Compound & Space group & Case & Theory & Remark & Result \\
\hline
triclinic Li2FePdO4 & No. 2 & - & r²SCAN & - & maximum local magnetic moment 3.88 Bohr magnetons; saturation magnetic polarisation Js 0.00 T; energy change from FM to the most stable non-FM ordering -24 meV per magnetic atom \\
wurtzite BN & - & at p = 2.5 GPa & WC & - & average electron effective mass 0.41 mₑ \\
cubic TaWMoRu & No. 216 & - & vdW-DF-cx & - & mean atomic volume 15.6 Å³ per atom \\
zircon-type NbBO4 & - & - & HSE06 & - & theoretical bandgap 4.27 eV \\
monoclinic HfGe2Si3N8 & No. 6 & - & PBE & doubtful & harmonic average of the effective mass of holes over crystal directions 1.415 mₑ \\
antifluorite Rb2Se & Fm-3m & +1.5% biaxial strain in the (001) plane & LDA & - & elastic strain energy 1.765 meV atom⁻¹; mean biaxial stress (tension positive) 0.469 GPa \\
orthorhombic CsHgCl3 & No. 25 & - & r2SCAN+rVV10 & - & formation energy -1.49 eV/atom \\
TiZr2NbN4 & P-6m2 & - & PBEsol & - & B0 285 GPa \\
hexagonal NaNbS2 & No. 194 & -1% uniaxial strain parallel to [0001] & optB88-vdW & - & average electron effective mass 0.58 mₑ \\
tetragonal LaYTi2O6 & No. 123 & - & r²SCAN & - & electronic DOS in a window of about ±0.2 eV centered on the Fermi energy 0.416 states/eV per atom \\
tetragonal Li2CaTa2O7 & No. 139 & - & HSE06 & - & theoretical minimum direct energy gap 4.22 eV; ρ_calc 6.24 g/cm^3; ΔE vs. competing phases 27 meV atom⁻¹ \\
tetragonal Cu2CdI4 & No. 121 & - & DD-r2SCANH with spin-orbit coupling & - & theoretical bandgap 2.88 eV \\